HgO6Ti2Zn [#146] by HSE06 => ω_max(Γ) of the simulation cell 707.4 cm^-1